Calculated properties

1. Sr3Cr2O6 in I4/mmm, No. 139, at 300 K: r2SCAN+U phononic part of the thermal conductivity 5.3 W/(m K), isotopically pure lattice thermal conductivity 5.3 W/(m K), phonon thermal conductivity for a grain size of 100 nm 4.0 W/(m K), phonon thermal diffusivity D_ph 2.1 mm²/s, isochoric heat capacity per unit volume 2.49 MJ/(m³ K), heat-capacity-weighted anharmonic linewidth-to-frequency ratio in percent 2.2